When amorphous SiO2/predominantly crystalline HfO2 with an oxide layer of 75% titanium and 25% beryllium is calculated with r2SCAN (remark: a learned potential made the glass), the shift in threshold voltage is -0.066 V, the change in thickness on adding the layer is 2.109 angstrom and the energy difference ΔE per cation relative to the parent oxide crystal is 0.239 eV. When amorphous SiO2/predominantly crystalline HfO2 with an oxide layer of 50% indium and 50% scandium is calculated with r2SCAN (remark: a learned potential made the glass), the shift in threshold voltage is -0.080 V, the change in thickness on adding the layer is 2.234 angstrom and the energy difference ΔE per cation relative to the parent oxide crystal is 0.315 eV. We ran r2SCAN on amorphous SiO2/HfO2 with a mixed-oxide dipole layer (50% B, 50% Eu) (remark: a learned potential made the glass) and found that its shift in threshold voltage is -0.310 V, its change in thickness on adding the layer is 2.42 angstrom and its energy difference ΔE per cation relative to the parent oxide crystal is -0.129 eV.